[r2SCAN meta-GGA] ordered CaMg0.75Zn0.25 in P4/mmm, no. 123: reflectivity for light of wavelength 450 nm = 57 %, reflectivity for light of wavelength 550 nm = 59 %, reflectivity for light of wavelength 633 nm = 60 %, reflectivity for light of wavelength 650 nm = 61 %
[r2SCAN meta-GGA] ThCu2Ge2 in I4/mmm: reflectivity for light of wavelength 450 nm = 54 %, reflectivity for light of wavelength 550 nm = 54 %, reflectivity for light of wavelength 633 nm = 51 %, reflectivity for light of wavelength 650 nm = 51 %
[r2SCAN meta-GGA] Sc3Ni8Ge in R3m: reflectivity for light of wavelength 450 nm = 58 %, reflectivity for light of wavelength 550 nm = 58 %, reflectivity for light of wavelength 633 nm = 60 %, reflectivity for light of wavelength 650 nm = 61 %
[r2SCAN meta-GGA] BaInGe2 in Pnma: reflectivity for light of wavelength 450 nm = 52 %, reflectivity for light of wavelength 550 nm = 56 %, reflectivity for light of wavelength 633 nm = 53 %, reflectivity for light of wavelength 650 nm = 52 %